ZrHO [No. 216] | DFT-PBE | unit cell volume (Z = 4): 126.7 Å³
Cd2TlCs2F7 [No. 139] | DFT-r2SCAN | volume of the conventional unit cell (Z = 2): 464.9 Å³
GeSb2Se5 [No. 11] | r2SCAN+rVV10 | unit cell volume (Z = 2): 453.0 Å³
PdCo2Fe5 [No. 119] | DFT-PBEsol (remark: doubtful: the cells may differ in a second way, such as a distortion that only some of them made, so their differences needn't come from the stated change) | unit cell volume (Z = 2): 185.2 Å³
PtZrS4 [No. 10] | PBE+D3(BJ) | volume of the unit cell: 118.3 Å³ | number of atoms in the cell: 6 | volume per atom: 19.72 Å³
SmKSe2 [No. 166] | CHGNet 0.3.0 (machine-learned potential) | unit cell volume (hexagonal axes): 372.3 Å³ | number of atoms in the cell: 12
AgCl [P63mc] | DFT-PBEsol | unit cell volume: 101.9 Å³ | number of formula units Z: 2 | volume per atom: 25.48 Å³
LuNaFr2I6 [No. 225] | r2SCAN+rVV10 | unit-cell volume (Z = 4): 1749 Å³ | volume per atom: 43.73 Å³